According to r2SCAN+U, Ni2SnO4 (space group Fd-3m) has a total spin moment of 0.00 μB per formula unit.

At the rev-vdW-DF2 level, Fe2BiNbO6 (space group R3) (remark: another spin order may be lower) shows a magnetic moment of 8.0 μB per formula unit.

At the DFT-r2SCAN level, La3N4H3 (space group P2) shows a magnetic moment per formula unit of 0.00 μB.

At the DFT-r2SCAN level, UReB3 (space group P63/mmc) shows a net moment per formula unit of 0.00 μB.

According to r2SCAN+rVV10, Pd3S (space group Cmcm) has a total spin moment of 0.00 μB per formula unit.

According to DFT-r2SCAN, La2Sc3Ga4 (space group P21/c) has a total spin moment of 0.00 μB/formula unit.

At the DFT-r2SCAN level, AgSc15O15(SeO3)7(SeO4) (space group P1) shows a magnetic moment of 0.00 μB/formula unit.

At the DFT-PBE level, VBe12 (space group I4/mmm) shows a total spin moment of 0.00 μB per formula unit.

According to DFT (LDA), full-Heusler MnCo2Si has a total magnetic moment of 4.99 μB/formula unit.

At the vdW-DF3-opt2 level, niobium diselenide (space group P63mc) shows a net magnetic moment of 0.00 μB/formula unit.

At the DFT-HSE06 level, Hg5CrNi2O8 (space group P4/mmm) (remark: another spin order may be lower) shows a total spin moment of 6.57 μB per formula unit.

At the r2SCAN+U level, CoHf2O5 (space group Cmc21) (remark: the magnetic order is undecided) shows a total spin moment of 0.60 μB per formula unit.

According to DFT-r2SCAN, Co3Ni4ZnGa4 (space group P3m1) (remark: the magnetic order is undecided) has a total magnetic moment per formula unit of 5.20 μB.

According to DFT-r2SCAN, ZrVSe4 (space group Pc) (remark: another spin order may be lower) has a net magnetic moment of 1.03 μB/formula unit.

According to DFT-r2SCAN, Rb6NiGe2O8 (space group P-1) has a net magnetisation of 0.00 μB per formula unit.

According to DFT-HSE06, CrPt3S8 (space group C2/m) (remark: another spin order may be lower) has a magnetic moment per formula unit of 2.69 μB.

At the DFT-r2SCAN level, NaOsTeO6 (space group P312) shows a total magnetic moment of 0.00 μB per formula unit.

According to DFT-HSE06, RbHgGeF6 (space group C2/m) has a total spin moment of 0.00 μB/formula unit.

According to r2SCAN+rVV10, orthorhombic silver(I) selenide has a total magnetic moment of 0.00 μB/formula unit.

According to DFT-PBE, Na2MgO2 (space group P-3m1) has a net moment per formula unit of 0.00 μB.

According to r2SCAN+rVV10, Si2O3S (space group Ima2) has a magnetic moment of 0.00 μB per formula unit.

At the r2SCAN+rVV10 level, SnGe2Si2 (space group C2) shows a total spin moment of 0.00 μB/formula unit.

At the r2SCAN+rVV10 level, Ca2BiI (space group R-3m) shows a magnetic moment of 0.00 μB/formula unit.

According to DFT-PBE, Co12Ni10InSi6 (space group F-43m) (remark: another spin order may be lower) has a total magnetic moment of 16.85 μB per formula unit.

At the DFT-r2SCAN level, Mn3Ni24Ge5 (space group R-3m) (remark: the magnetic order is undecided) shows a net magnetic moment of 19.17 μB/formula unit.

According to DFT-HSE06, monoclinic Rb2KLuF6 has a total magnetic moment of 0.00 μB/formula unit.

At the rMS-RPBEl level, FePdNi (space group Imm2) shows a total magnetic moment per formula unit of 3.97 μB.

At the r2SCAN+rVV10 level, ZrMo2O8 (space group Pmn21) shows a total magnetic moment per formula unit of 0.00 μB.

According to PBE0, Sr3LaMg8(PO4)8 (space group P3) (remark: the magnetic order is undecided) has a magnetic moment per formula unit of 1.00 μB.

At the DFT-r2SCAN level, Pd2BeSi (space group Fm-3m) shows a magnetic moment of 0.00 μB per formula unit.

At the r2SCAN+U level, 21R-Ba7Ca2Mn5O20 (remark: the magnetic order is undecided) shows a magnetic moment of 1.00 μB/formula unit.

According to DFT-r2SCAN, Y4CoSi2 (space group C2) has a net magnetic moment of 0.00 μB/formula unit.